Computed values

r2SCAN meta-GGA predicts that Y2MgRu5B2 (P4/mbm) has a resistivity times mean free path along worst axis of 21.6 ×10⁻¹⁶ Ω m².